Calculated properties

When NaInGeSe4 [#82] is calculated with r2SCAN+rVV10, the magnetic moment is 0.00 μB per formula unit. We ran r²SCAN on CrFe5Rh6 [#71] and found that its magnetic moment is 18.55 μB per formula unit.